Simulation summary

compound, space group, functional, result
orthorhombic HfSc3As4, #65, r2SCAN, zz component of the Hf electric-field-gradient tensor in its principal axis system 2.19 ×10²¹ V/m²; Hf quadrupolar asymmetry parameter ηQ 0.68; unsigned quadrupole coupling constant (QCC) of Hf 178 MHz; highest NQR transition frequency for Hf 36.4 MHz
rhombohedral Pd2RbO3, #166, r2SCAN, energy separation ΔE to the next valence band 0.00 eV